r2SCAN+rVV10 with HSE06 band edges predicts that N on O's site in Ba(OH)I in Pnma has a transition level above valence band (+2/+1) of 0.56 eV, a transition level below conduction band (+2/+1) of 4.72 eV, a transition level above valence band (+1/0) of 1.59 eV, a transition level below conduction band (+1/0) of 3.68 eV, a transition level above valence band (0/-1) of 2.72 eV and a transition level below conduction band (0/-1) of 2.55 eV.

DFT (r2SCAN) predicts that La3Rh2Zn2Si4 in Immm has an electrons per atom (filled shells, Zn 3d) of 9.9, a band centre from the Fermi level (filled shells, Zn 3d) of -7.58 eV, an electrons per atom (filled shells, Si 3p) of 3.1 and a band centre from the Fermi level (filled shells, Si 3p) of -3.08 eV.

Boltzmann equation in r2SCAN gives Ca3UO6 in R-3 a share of the lattice thermal conductivity that is tunnelling between modes at 300 K by the Boltzmann equation in r2SCAN of 6.80 %, a ratio of the best direction's lattice thermal conductivity to the worst's at 300 K by the Boltzmann equation in r2SCAN of 1.05, a lattice thermal conductivity in r2SCAN at 300 K in the worst direction of 6.03 W/(m K), a mean width of the phonons, as a share of their frequency, at 300 K by the Boltzmann equation in r2SCAN of 1.62 % and a mean lattice thermal conductivity at 300 K by the Boltzmann equation in r2SCAN of 6.22 W/(m K).

DFT (r2SCAN) gives Li6Ir2O7 in P-1 an electron density of states mass of 7.9 m_e, an effective density of conduction states at 300 K of 5.6e+20 per cm³, a distance to the next conduction band of 1.23 eV, a hole mass of 4.1 m_e, a hole density of states mass of 5.5 m_e and an effective density of valence states at 300 K of 3.3e+20 per cm³.

DFT (r2SCAN) predicts that La3Th in Pm-3m has a formation energy of 0.06 eV per atom.

r2SCAN + SOC predicts that CoO2 in C2/m has an orbital moments (spins along [1 0 −0.63], Co) of 0.069 μB, an orbital moments (spins along [1 0 −0.63], O) of 0.003 μB, an orbital moments (spins along [1 0 0.99], Co) of 0.010 μB and an orbital moments (spins along [1 0 0.99], O) of 0.001 μB.

PET-MAD-S 1.6 (machine-learned potential) gives CoPtPd2Si5 in P3m1 (uniaxial strain ε = -1.5% along [0001]) a volume of 15.2 Å³ per atom.

r2SCAN+rVV10 and r2SCAN gives Cs3OCl in Pnma an electron Frohlich coupling of 2.72, an electron polaron binding of 83 meV, an electron polaron mass of 0.65 m_e and a mean longitudinal polar phonon of 29 meV.

PBE0 predicts that a complex of hafnium-site calcium and hafnium-site titanium in monoclinic HfO2 in P21/c has a transition level above valence band (-2/-3) of 4.77 eV.

DFT-PBEsol gives NbCo3Al2 in P4/mmm (at 10 GPa) (remark: without LO-TO splitting) a highest zone-center phonon of 416 cm⁻¹.

hybrid DFT (HSE06) predicts that MgTa10O26 in Pc has a theoretical band gap with spin-orbit coupling of 3.99 eV.

DFT (r2SCAN) gives HfPdZnAl in F-43m an interband ε2 (3 eV) of 11 and an interband ε2 (5 eV) of 12.